Simulation summary

orthorhombic Nb7B4C4 (Immm, no. 71) by DFT-r2SCAN → unscreened plasma frequency 3.74 eV, root-mean-square Fermi velocity 5.48 ×10⁵ m/s, electrical resistivity times electron MFP 20.5 ×10⁻¹⁶ Ω m², min. plasma freq. 1.89 eV, Drude plasma energy (maximum over directions) 4.51 eV, ρλ product along the best axis 14.2 ×10⁻¹⁶ Ω m²
orthorhombic Fe3NbB2 (Cmmm, no. 65) by DFT-r2SCAN → unscreened plasma frequency 4.07 eV, root-mean-square Fermi velocity 3.16 ×10⁵ m/s, electrical resistivity times electron MFP 10.5 ×10⁻¹⁶ Ω m², min. plasma freq. 3.08 eV, Drude plasma energy (maximum over directions) 4.80 eV, ρλ product along the best axis 8.21 ×10⁻¹⁶ Ω m²
hexagonal Al2RhY6 (P-62m, no. 189) by DFT-r2SCAN → unscreened plasma frequency 2.52 eV, root-mean-square Fermi velocity 2.62 ×10⁵ m/s, electrical resistivity times electron MFP 23.8 ×10⁻¹⁶ Ω m², min. plasma freq. 1.53 eV, Drude plasma energy (maximum over directions) 3.78 eV, ρλ product along the best axis 12.0 ×10⁻¹⁶ Ω m²
orthorhombic Al3V13 (Amm2, no. 38) by DFT-r2SCAN → unscreened plasma frequency 2.75 eV, root-mean-square Fermi velocity 2.06 ×10⁵ m/s, electrical resistivity times electron MFP 14.3 ×10⁻¹⁶ Ω m², min. plasma freq. 2.21 eV, Drude plasma energy (maximum over directions) 3.43 eV, ρλ product along the best axis 9.68 ×10⁻¹⁶ Ω m²
Ti2Ta4Si3C3 (C2/c) by DFT-r2SCAN → unscreened plasma frequency 4.39 eV, root-mean-square Fermi velocity 4.52 ×10⁵ m/s, electrical resistivity times electron MFP 13.3 ×10⁻¹⁶ Ω m², min. plasma freq. 3.74 eV, Drude plasma energy (maximum over directions) 4.74 eV, ρλ product along the best axis 11.9 ×10⁻¹⁶ Ω m²
V2Mo2Al (C2/m) by DFT-r2SCAN → unscreened plasma frequency 2.98 eV, root-mean-square Fermi velocity 2.97 ×10⁵ m/s, electrical resistivity times electron MFP 18.0 ×10⁻¹⁶ Ω m², min. plasma freq. 2.37 eV, Drude plasma energy (maximum over directions) 3.70 eV, ρλ product along the best axis 13.0 ×10⁻¹⁶ Ω m²
hexagonal Ni12Ho2As7 (P-6, no. 174) by DFT-r2SCAN → unscreened plasma frequency 1.95 eV, root-mean-square Fermi velocity 1.92 ×10⁵ m/s, electrical resistivity times electron MFP 27.9 ×10⁻¹⁶ Ω m², min. plasma freq. 1.29 eV, Drude plasma energy (maximum over directions) 2.84 eV, ρλ product along the best axis 14.6 ×10⁻¹⁶ Ω m²
orthorhombic Pd4ZrSc2Si4 (Immm, no. 71) by DFT-r2SCAN → unscreened plasma frequency 2.95 eV, root-mean-square Fermi velocity 2.93 ×10⁵ m/s, electrical resistivity times electron MFP 18.5 ×10⁻¹⁶ Ω m², min. plasma freq. 2.44 eV, Drude plasma energy (maximum over directions) 3.35 eV, ρλ product along the best axis 16.0 ×10⁻¹⁶ Ω m²